Calculated properties

[r²SCAN] SnPb3Cl8 in Cm: Pb–neighbour distance averaged over the 7 closest atoms = 2.981 Å, Sn–neighbour distance averaged over the 7 closest atoms = 2.979 Å